Simulation summary

ordered SrPdGa0.5Al0.5 (space group Ibam, #72) by DFT-r2SCAN => Sr 4d projected DOS at the Fermi level (states/eV per Sr atom) 0.54, Pd 4d projected DOS at the Fermi level (states/eV per Pd atom) 0.21, Ga 4s projected DOS at the Fermi level (states/eV per Ga atom) 0.053, Ga 4p projected DOS at the Fermi level (states/eV per Ga atom) 0.64, Al 3p projected DOS at the Fermi level (states/eV per Al atom) 0.59
Ba1 F1 (space group R-3m, #166) by DFT-r2SCAN => Ba 5d projected DOS at the Fermi level (states/eV per Ba atom) 0.94, F 2p projected DOS at the Fermi level (states/eV per F atom) 0.032
Pd1 Sc2 (space group P-62m, #189) by DFT-r2SCAN => Sc 3d projected DOS at the Fermi level (states/eV per Sc atom) 1.30, Pd 4d projected DOS at the Fermi level (states/eV per Pd atom) 0.15
Ag1 As2 Au1 Ba2 (space group P-6m2, #187) by r²SCAN+rVV10 => Ba 5d projected DOS at the Fermi level (states/eV per Ba atom) 0.005, Ag 4d projected DOS at the Fermi level (states/eV per Ag atom) 0.005, Au 5d projected DOS at the Fermi level (states/eV per Au atom) 0.011, As 4s projected DOS at the Fermi level (states/eV per As atom) 0.001, As 4p projected DOS at the Fermi level (states/eV per As atom) 0.031
Ba8 Ga2 In1 (space group Imm2, #44) by DFT-r2SCAN => Ba 5d projected DOS at the Fermi level (states/eV per Ba atom) 0.47, In 5s projected DOS at the Fermi level (states/eV per In atom) 0.008, In 5p projected DOS at the Fermi level (states/eV per In atom) 0.63, Ga 4s projected DOS at the Fermi level (states/eV per Ga atom) 0.016, Ga 4p projected DOS at the Fermi level (states/eV per Ga atom) 0.92
Cu3 Pt1 Y3 (space group Imm2, #44) by DFT-r2SCAN => Y 4d projected DOS at the Fermi level (states/eV per Y atom) 1.10, Pt 5d projected DOS at the Fermi level (states/eV per Pt atom) 0.15, Cu 3d projected DOS at the Fermi level (states/eV per Cu atom) 0.080
Mn4 Sb1 Se8 (space group R-3m, #166) by DFT-r2SCAN => Mn 3d projected DOS at the Fermi level (states/eV per Mn atom) 0.23, Sb 5s projected DOS at the Fermi level (states/eV per Sb atom) 0.026, Sb 5p projected DOS at the Fermi level (states/eV per Sb atom) 0.071, Se 4p projected DOS at the Fermi level (states/eV per Se atom) 0.31
Co1 Fe1 Ga1 Ir1 (space group F-43m, #216) by DFT-r2SCAN => Fe 3d projected DOS at the Fermi level (states/eV per Fe atom) 0.059, Co 3d projected DOS at the Fermi level (states/eV per Co atom) 0.12, Ir 5d projected DOS at the Fermi level (states/eV per Ir atom) 0.21, Ga 4s projected DOS at the Fermi level (states/eV per Ga atom) 0.025, Ga 4p projected DOS at the Fermi level (states/eV per Ga atom) 0.15